With HSE, we obtain for a random mixed crystal of GaSeS (25% S) [P63/mmc] a theoretical band gap in the presence of spin-orbit coupling of 2.04 eV, a theoretical minimum direct band gap of 2.10 eV and a theoretical E_g bowing factor of -0.04 eV. With r²SCAN, we obtain for BiGaAsO6 [P-31c] a shear modulus of 88.3 GPa, an E-modulus of 225 GPa, a Poisson's coefficient ν of 0.28, a mass density of 7.27 g cm⁻³, a K of 164 GPa and an elastic anisotropy index Aᵁ of 0.39. With r²SCAN, we obtain for the (01-12) surface of LaRhF6 [R-3] (ending in F over 2 F) an outward shift δz of outer F atoms with respect to mid-slab of -0.53 Å. Calculations on SrTl2O2 [R-3m] with r²SCAN+D4 yield a formation energy per atom of -1.6 eV per atom. With r²SCAN, we obtain for Ag2CdGeTe2S2 [C2] a net magnetization of 0.0 μB/atom. With r²SCAN with spin–orbit coupling, we obtain for NaNbS2 [P63/mmc] (remark: The undoped crystal's own electrons and holes change the coefficient by 10 μV/K or more up to 10¹⁹ per cm³ at 900 K, and the second set's often at heavier doping and lower temperature too. Those values hang on the gap, and on giving electrons and holes the same relaxation time. r2SCAN usually makes a gap too narrow. HSE06 gives these bands a gap of 1.12 eV) an intrinsic Seebeck coefficient along the a axis at 600 K of -24 μV/K. With r²SCAN+U, we obtain for Li3MnO4 (lithium manganate(V)) [Pmn21] (300 K) a phonon frequency at 50% of cumulative κ_lat (grain size 100 nm) of 108 cm-1 and a phonon frequency at 90% of cumulative κ_lat (grain size 100 nm) of 282 cm-1. Calculations on Ti5In [P-62m] with r²SCAN yield a bulk elastic modulus of 110 GPa. With GGA-PBEsol, we obtain for an In3Se2S2(110) slab [C2/m] (7.4 Å slab) a surface energy σ of 0.5 J m⁻². Calculations on Nb4MoRh [P2/m] with r²SCAN yield a reflectance at 450 nm of 58 %, a reflectance at 550 nm of 65 %, a reflectance at 633 nm of 69 % and a reflectance at 650 nm of 70 %. With r²SCAN+rVV10, we obtain for Ta3N5(001) [Cmcm] on top of Ba2TiO4(10-1) [P21/c] an interface separation energy of 1.79 J m⁻², a minimum atom–atom distance between film and substrate of 1.93 Å and an interface dipole barrier of 0.47 eV. Calculations on holes in the valence band of YBO3 (yttrium borate) [Cmcm] with r²SCAN with spin–orbit coupling yield a S (900 K, doping 1e+18 cm⁻³) of 805 μV/K, a S (900 K, doping 1e+19 cm⁻³) of 607 μV/K, a S (900 K, doping 1e+20 cm⁻³) of 408 μV/K and a S (900 K, doping 1e+21 cm⁻³) of 209 μV/K. With GGA-PBEsol, we obtain for Zr3Pt2NiGe3 [P3m1] (-0.5% biaxial strain in the (11-20) plane) a hole effective mass (harmonic mean over directions) of 0.541 mₑ, a strain energy of 0.774 meV/atom and a mean in-plane stress σ_∥ (positive = tensile) of -1.363 GPa. Calculations on CaIn2Ga2 [I4/mmm] with r²SCAN yield a CIELAB lightness L* of 85, a CIELAB a* of -2, a CIE 1976 b* coordinate of 1 and a colour coordinate C* (CIELAB) of 3. With HSE06 with spin–orbit coupling, we obtain for the AlGaSb (75% Al)–InAs heterointerface on a (001) InAs substrate a conduction band discontinuity ΔE_c (positive if higher in InAs) of -1.349 eV, a valence band discontinuity ΔE_v (positive if higher in Al0.75Ga0.25Sb) of 0.336 eV, a theoretical energy gap of Al0.75Ga0.25Sb of 1.313 eV and a theoretical energy gap of InAs of 0.300 eV. Calculations on NbFe2Ni [P4/mmm] with r²SCAN yield a PDOS(E_F) of niobium 4d orbitals per eV per atom of Nb of 0.26, a PDOS(E_F) of iron 3d orbitals per eV per atom of Fe of 0.58 and a PDOS(E_F) of nickel 3d orbitals per eV per atom of Ni of 0.29. With r²SCAN+U, we obtain for SrW2O6 [C2/m] (at 300 K) a lattice contribution to the thermal conductivity of 4.7 W m⁻¹ K⁻¹, an isotope-pure lattice thermal conductivity (LTC) of 4.7 W m⁻¹ K⁻¹, a κ_ph with boundary scattering for 100 nm grains of 3.5 W m⁻¹ K⁻¹, a lattice component of thermal diffusivity of 2.1 mm²/s, a ρc_v of 2.19 MJ/(m³ K) and a heat-capacity-weighted phonon–phonon linewidth in per cent of frequency of 2.1. Calculations on Y5MgCu4 [P4/mmm] with r²SCAN yield a bulk elastic modulus of 63 GPa. With r²SCAN, we obtain for Ca2Ti7O16 [R-3] an energy above the hull (EAH) of 43 meV/atom, a cohesive energy E_c of 6.63 eV per atom and a mass density of 4.29 g cm⁻³. Calculations on Cu5Ge2Sb5 [P3] (treated as non-magnetic) with r²SCAN+rVV10 yield a mass density of 6.88 g cm⁻³, a cohesive energy E_c of 3.49 eV per atom and a total density of states (TDOS) at E_F of 0.305 per eV per atom. Calculations on V6FeGa [Pm-3] with r²SCAN yield a mean-field critical temperature of 316 K, a paramagnetic Curie–Weiss temperature of -723 K and a magnon energy bandwidth of 195 meV. With r²SCAN, we obtain for Pd5AuSn4 [Immm] a shortest Pd–Sn distance of 2.70 Å and a shortest Au–Sn distance of 2.83 Å. Calculations on Li4CdN2 [C2/m] (+2.4% equibiaxial strain in (0001)) with GGA-PBEsol yield an E_onset (α = 10 μm⁻¹) of 1.972 eV, a reflectance (589 nm) of 32.20 %, a refractive index at a wavelength of 589 nm of 3.470, a refractive index at a wavelength of 193 nm of 1.505 and an extinction coefficient k at 193 nm of 1.233. Calculations on non-crystalline Si25B75 (at.%, density 2.494 g/cm³) with r²SCAN+rVV10 (remark: a learned potential made the glass) yield a Cahill-Pohl minimum thermal conductivity at room temperature of 1.7 W m⁻¹ K⁻¹, a high-temperature minimum thermal conductivity (Cahill model) of 2.8 W m⁻¹ K⁻¹, a longitudinal speed of sound of 10.8 km s⁻¹ and a transverse sound velocity of 6.53 km s⁻¹.